r²SCAN predicts that LaPtAl [#62] has an EFG V_zz (La) of 10.9 ×10²¹ V/m², a η_Q(La) of 0.11, a magnitude of C_Q(La) of 54.4 MHz, a highest zero-field quadrupole resonance frequency of the La nuclei of 11.6 MHz, an EFG V_zz (Al) of -1.16 ×10²¹ V/m² and a η_Q(Al) of 0.61.
r²SCAN gives LaYZn₂Ge₂ [#194] an EFG V_zz (La) of 0.95 ×10²¹ V/m², a η_Q(La) of 0.00, a magnitude of C_Q(La) of 4.72 MHz, a highest zero-field quadrupole resonance frequency of the La nuclei of 1.01 MHz, an EFG V_zz (Y) of 2.15 ×10²¹ V/m² and a η_Q(Y) of 0.00.
r²SCAN predicts that CrAu₁₄Zn [#38] has an EFG V_zz (Cr) of -1.72 ×10²¹ V/m², a η_Q(Cr) of 0.80, a magnitude of C_Q(Cr) of 6.23 MHz, a highest zero-field quadrupole resonance frequency of the Cr nuclei of 3.43 MHz, an EFG V_zz (Zn) of 1.12 ×10²¹ V/m² and a η_Q(Zn) of 0.96.
r²SCAN predicts that YFeC [#131] has an EFG V_zz (Y) of -5.35 ×10²¹ V/m², a η_Q(Y) of 0.00, an EFG V_zz (Fe) of -15.5 ×10²¹ V/m², a η_Q(Fe) of 0.02, an EFG V_zz (C) of -2.52 ×10²¹ V/m² and a η_Q(C) of 0.17.
r²SCAN predicts that NiRhPd [#107] has an EFG V_zz (Ni) of -0.56 ×10²¹ V/m², a η_Q(Ni) of 0.00, a magnitude of C_Q(Ni) of 2.20 MHz, a highest zero-field quadrupole resonance frequency of the Ni nuclei of 1.10 MHz, an EFG V_zz (Rh) of -0.56 ×10²¹ V/m² and a η_Q(Rh) of 0.00.
r²SCAN predicts that AuGe(PO₄)₂ [#12] has an EFG V_zz (Ge) of -2.78 ×10²¹ V/m², a η_Q(Ge) of 0.82, a magnitude of C_Q(Ge) of 13.2 MHz, a highest zero-field quadrupole resonance frequency of the Ge nuclei of 2.07 MHz, an EFG V_zz (P) of -1.88 ×10²¹ V/m² and a η_Q(P) of 0.20.
r²SCAN predicts that Ra₂PaTiO₆ [#225] has an EFG V_zz (O) of -0.62 ×10²¹ V/m², a η_Q(O) of 0.13, a magnitude of C_Q(O) of 0.386 MHz and a highest zero-field quadrupole resonance frequency of the O nuclei of 0.115 MHz.
r²SCAN gives Ni9CuGe2 [P4/mmm] an EFG V_zz (Cu) of -0.12 ×10²¹ V/m², a η_Q(Cu) of 0.00, a magnitude of C_Q(Cu) of 0.648 MHz, a highest zero-field quadrupole resonance frequency of the Cu nuclei of 0.324 MHz, an EFG V_zz (Ge) of -0.17 ×10²¹ V/m² and a η_Q(Ge) of 0.00.